{"compound": "La₅Ga₄Al", "space_group": "No. 123", "method": "r2SCAN meta-GGA", "L* value": 83, "CIE 1976 a* coordinate": -4, "yellowness (b*)": -1, "chroma (C*_ab)": 4}
{"compound": "sarcopside-type trinickel bis(orthophosphate)", "method": "r2SCAN+U", "net magnetization [Bohr magnetons per atom]": 0.15}
{"compound": "(001)-oriented MgZr₂O₅ surface", "space_group": "No. 63", "system": "MgO termination above O, from the bulk band edges", "method": "r2SCAN meta-GGA", "surface ionization potential (IP) [eV]": 6.04}
{"compound": "HgCdPCl", "space_group": "No. 51", "method": "HSE06, on the structure from r2SCAN+rVV10", "high-frequency dielectric constant (HSE06)": 5.09}
{"compound": "Mg2VSbO6", "space_group": "R3", "system": "at 300 K", "method": "r2SCAN meta-GGA", "cubic anharmonic force as a percentage of the harmonic force at classical thermal displacements": 15, "4ph percentage of the scattering rate of heat-carrying modes": 3, "coherences' conductivity κ_C as a percentage of total lattice thermal conductivity": 3}
{"compound": "AgInTe₂ (silver indium ditelluride)", "space_group": "No. 122", "system": "Rh at the Ag position (RhAg), 1 in 10", "method": "MACE-MPA-0 (machine-learned potential)", "substitution energy E_sub [eV]": 0.78}
{"compound": "TaSiGe", "space_group": "No. 151", "method": "HSEsol", "atomic volume [A^3/atom]": 14.9}
{"compound": "Hf2WC3", "space_group": "P-3m1", "method": "PET-OMat-S (machine-learned potential)", "formation energy per atom [eV/atom]": -0.67}
{"compound": "crystalline Pt3Mo on amorphous ZrO2 with 4.5 O/nm² between them", "method": "r2SCAN meta-GGA", "remark": "a learned potential made the glass; this method failed its lab check", "EWF [eV]": 5.155}
{"compound": "Sc₄GeSe₂P", "space_group": "No. 10", "method": "MACE-MPA-0 (machine-learned potential)", "bulk modulus B_0 [GPa]": 72}
{"compound": "G-type cerium pyrosilicate", "method": "r2SCAN+U and HSE06", "frequency of the most intense IR-active phonon [1/cm]": 919, "integrated intensity of the strongest infrared absorption band [km/mol]": 1151, "sum of IR intensities [km/mol]": 8808, "highest infrared-active longitudinal optical mode frequency [1/cm]": 1131}
{"compound": "NaSnSb", "space_group": "No. 160", "method": "DFT-LDA", "atomic volume [A^3/atom]": 29.9}
{"compound": "AlGaAs₂(001) [zincblende (100)] on a ZnSiAs₂(100) substrate, lattice match 4", "method": "r2SCAN+rVV10", "d_min across the interface [Å]": 2.39, "interfacial dipole shift [eV]": 0.20}
{"compound": "Sc4GeSeS2", "space_group": "P2/m", "method": "r2SCAN meta-GGA", "shear modulus of elasticity [GPa]": 61.4, "E [GPa]": 151, "transverse contraction ratio": 0.23, "mass per unit volume [g/cc]": 4.27, "bulk modulus under hydrostatic loading [GPa]": 91.3, "universal anisotropic index": 0.45}
{"compound": "rock-salt zirconium(IV) carbide", "space_group": "No. 225", "method": "r2SCAN meta-GGA", "net magnetization [Bohr magnetons per atom]": 0.00}
{"compound": "Ni₄SbAs₃", "space_group": "No. 63", "method": "DFT (PBEsol)", "mass per unit volume [g/cc]": 8.25, "decomposition energy (negative if stable) [meV atom⁻¹]": 23, "electronic density of states at the Fermi level N(E_F) [per eV per atom]": 0.56}
{"compound": "BaCu2Ga3", "space_group": "Cmcm", "method": "r2SCAN meta-GGA", "reflectance at 450 nm [%]": 58, "reflectance at 550 nm [%]": 59, "reflectance at 633 nm [%]": 60, "reflectance at 650 nm [%]": 60}
{"compound": "Ca3TeS2", "space_group": "P-3m1", "method": "HSE06 hybrid DFT", "computed bandgap [eV]": 2.00}
{"compound": "Ti₂PtIn", "space_group": "No. 123", "method": "r2SCAN meta-GGA", "plasma energy ħω_p [eV]": 4.42, "rms Fermi velocity ⟨v_F²⟩^(1/2) [×10⁵ m/s]": 4.78, "figure of merit ρ_0λ [×10⁻¹⁶ Ω m²]": 12.4, "lowest plasma frequency ω_p [eV]": 3.41, "ω_p,max [eV]": 4.85, "figure of merit ρλ along the optimal transport axis [×10⁻¹⁶ Ω m²]": 10.4}
{"compound": "YTa₃N₆", "space_group": "No. 11", "method": "HSE06 + SOC", "undoped Seebeck coefficient at 600 K [uV/K]": -179, "undoped Seebeck coefficient at 900 K [uV/K]": -195}
{"compound": "amorphous Al54Y24Si17B5 oxide", "method": "r2SCAN+rVV10", "remark": "a learned potential made the glass", "harmonic vibrational heat capacity per unit mass at 500 K [J g⁻¹ K⁻¹]": 0.809, "harmonic vibrational heat capacity per unit mass at 600 K [J g⁻¹ K⁻¹]": 0.850}
{"compound": "AgPbBr2Cl", "space_group": "Pm", "method": "DFT (PBEsol)", "length of lattice vector a [Å]": 5.920, "b [Å]": 4.349, "length of lattice vector c [Å]": 7.192, "mass per unit volume [g/cc]": 4.908, "mean distance to the closest neighbouring atom [Å]": 2.673, "average Br nearest-neighbor distance [Å]": 2.634}
{"compound": "CuGaSe₂(110)/AlGaAs₂(112) [zincblende (110)] junction, lattice match 2", "method": "HSE06 hybrid DFT", "remark": "not checked against measurements", "valence band step from AlGaAs₂ to CuGaSe₂ [eV]": -0.06, "conduction band step from AlGaAs₂ to CuGaSe₂ [eV]": -0.45}
{"compound": "Ca2Cu7Al", "space_group": "P-4m2", "method": "r2SCAN meta-GGA", "principal EFG component V_zz at the Ca site [×10²¹ V/m²]": 1.27, "asymmetry parameter η of the Ca EFG tensor": 0.31, "absolute value of eQV_zz/h at the calcium nucleus [MHz]": 1.25, "Ca NQR frequency ν_NQR (highest line) [MHz]": 0.265, "principal EFG component V_zz at the Al site [×10²¹ V/m²]": -0.88, "asymmetry parameter η of the Al EFG tensor": 0.00}